DFT results

When monoclinic Sr3Pt2Ge4 in C2/m is calculated with DFT (r2SCAN), the G-modulus is 34.2 GPa, the elastic modulus is 87.6 GPa, the Poisson ratio is 0.28, the calculated density is 7.08 g/cm³, the bulk modulus B is 63.0 GPa and the universal elastic anisotropy (AU) is 0.51.
We ran r²SCAN+rVV10 on NiB36N36 in P3m1 and found that its net magnetization is 0.00 μB per atom.
When columbite-type MgV2O6 in Pbcn is calculated with DFT (r2SCAN), the αe is 4.57, the hole Fröhlich coupling constant is 3.42, the polaron binding energy for holes is 284 meV and the average LO phonon energy is 79 meV.
When orthorhombic La5YAu6 in Immm is calculated with DFT (r2SCAN), the reflectance at 450 nm is 47 %, the reflectance at 550 nm is 68 %, the reflectance at 633 nm is 58 % and the reflectance at 650 nm is 57 %.
When triclinic Ge8Ru2AsP7 in P1 (middle pair) is calculated with r²SCAN+D3(BJ)-ATM, the calculated largest energy gap near the Fermi level is 1.255 eV and the calculated energy gap between occupied and unoccupied states is 1.255 eV.
We ran DFT (r2SCAN) on orthorhombic BaCaNi2Ru2Ge4 in C222 and found that its V/N is 18.8 A^3/atom.
We ran DFT (r2SCAN) on tetragonal SrIr4P3 in P4/mmm and found that its interband contribution to ε2 at 0.5 eV is 21, its interband contribution to ε2 at 0.75 eV is 20, its interband contribution to ε2 at 1 eV is 14, its interband contribution to ε2 at 1.25 eV is 15, its interband contribution to ε2 at 1.5 eV is 12 and its interband contribution to ε2 at 2 eV is 19.
We ran DFT (r2SCAN) on monoclinic Ni7Si3 in C2/m and found that its E_form is -0.46 eV atom⁻¹.
When rhombohedral MgPtO3 in R-3 is calculated with DFT (r2SCAN), the calculated bandgap energy is 2.51 eV.
When the point defect Zn_Li in monoclinic Li5ReO6 in C2/m (site 4g at 0 0.32 0) is calculated with r²SCAN with HSE06 band edges (remark: further charges may be stable), the zero-phonon line (ZPL) for hole capture at q = 0 is 2.66 eV, the reorganisation energy λ for hole capture by a centre of charge 0 is 0.85 eV, the mean phonon energy ħω for hole capture at q = 0 is 80 meV, the lower limit on the Huang–Rhys factor for hole capture by a center of charge 0 is 10.6 and the luminescence band maximum for radiative capture of a hole by the defect with charge 0 is 1.81 eV.
We ran r²SCAN+rVV10 on tungsten trioxide (001) covered by palladium(001) (remark: this method failed a lab check: a work of adhesion's change between two substrates) and found that its reversible work per unit area to separate the interface into two free surfaces is 0.71 J/m², its work of adhesion (capped at twice the metal surface energy) is 0.71 J/m² and its contact angle θ is 131 degrees.
When rhombohedral Na2InNpCl6 in R3 is calculated with r²SCAN+rVV10, the V/N is 28.2 A^3/atom.
We ran DFT (r2SCAN) on hexagonal OsB2 in P63/mmc and found that its single-crystal elastic constant C11 is 489 GPa, its single-crystal elastic constant C12 is 179 GPa, its single-crystal elastic constant C13 is 232 GPa, its single-crystal elastic constant C33 is 923 GPa and its single-crystal elastic constant C44 is 225 GPa.
We ran DFT (r2SCAN) on rhombohedral Ni3Tl2S2 in R-3m and found that its TC is 48 K, its T_ord (mean field) is 64 K, its ΘCW is 64 K and its magnon bandwidth W is 217 meV.
We ran DFT (r2SCAN) on trigonal FrLi3S2 in P-3m1 (+2% biaxial strain in the (10-10) plane, other dimensions held) and found that its mean nearest-neighbour distance is 2.519 Å, its shortest center-to-vertex distance in the S coordination polyhedron is 2.235 Å and its longest S–neighbour distance in the first coordination sphere is 2.235 Å.
We ran DFT (r2SCAN) on cubic Cr3Rh in Pm-3n and found that its mean atoms-in-molecules (AIM) basin volume for Cr is 11.5 Å^3 and its mean atoms-in-molecules (AIM) basin volume for Rh is 18.9 Å^3.
When cubic BaZr3O4F6 in Fm-3m is calculated with DFT (r2SCAN), the energy separation between the two highest valence bands is 0.51 eV.
When tetragonal Ba2PtAg3In4 in P-4m2 is calculated with DFT (r2SCAN), the bulk resistivity times mean free path along the axis where the product is largest is 27.7 ×10⁻¹⁶ Ω m².
We ran r²SCAN+rVV10 on tetragonal Sr4GaBi4 in P42/nmc and found that its mean atoms-in-molecules (AIM) basin volume for Sr is 22.0 Å^3, its mean atoms-in-molecules (AIM) basin volume for Ga is 20.1 Å^3 and its mean atoms-in-molecules (AIM) basin volume for Bi is 54.4 Å^3.
When monoclinic Y3PdGa3 in C2/m is calculated with DFT (r2SCAN), the CIE L* is 75, the redness (a*) is -2, the b* coordinate in CIELAB colour space is 11 and the chroma C* is 11.
We ran r²SCAN with HSE06 band edges on the point defect Ba_i in trigonal BaZnO2 in P3121 (in the growth that favours it most) (remark: further charges may be stable) and found that its formation energy in the 0 charge state with the Fermi level at the valence band maximum is 6.32 eV.
When the neutral point defect V_Cu in enargite-type Cu3PSe4 (site 4b at 0.25 0.32 0.49, Cu-rich) is calculated with DFT (r2SCAN), the unrelaxed defect formation energy is 0.24 eV.
When tetragonal LaCoAl4Si2 in P4/mmm is calculated with DFT (r2SCAN), the EFG tensor eigenvalue Vzz for La is 6.59 ×10²¹ V/m², the quadrupole asymmetry parameter for lanthanum is 0.00, the La quadrupolar coupling constant CQ (absolute value) is 32.8 MHz, the La NQR frequency ν_NQR (highest line) is 7.03 MHz, the EFG tensor eigenvalue Vzz for Co is 1.40 ×10²¹ V/m² and the quadrupole asymmetry parameter for cobalt is 0.00.
We ran hybrid DFT (HSE06) on trigonal Ti5S2Se4Te4 in P3m1 and found that its DOS within ~0.4 eV of EF is 0.268 states/eV per atom.